DFT results

KTmS<sub>2</sub> in R-3m was studied in r²SCAN (remark: 4f levels left out), where its energy above the hull (EAH) equals 0.0 meV/atom and its calculated density equals 4.52 g cm⁻³.
Within r²SCAN, Cs2Mo7O22 in C2/c is found to have an energy above the hull (EAH) of 4 meV/atom, an E<sub>coh</sub> of 5.47 eV atom⁻¹ and a calculated density of 4.37 g cm⁻³.
KSnBi in P6<sub>3</sub>mc was studied in r2SCAN+rVV10, where its energy above the hull (EAH) equals 0.0 meV/atom, its E<sub>coh</sub> equals 2.66 eV atom⁻¹, its calculated density equals 5.38 g cm⁻³ and its formation energy with SOC equals -0.336 eV atom⁻¹.
KGaGeO<sub>4</sub> in P31c was studied in r²SCAN, where its energy above the hull (EAH) equals 0.0 meV/atom, its E<sub>coh</sub> equals 4.71 eV atom⁻¹ and its calculated density equals 3.69 g cm⁻³.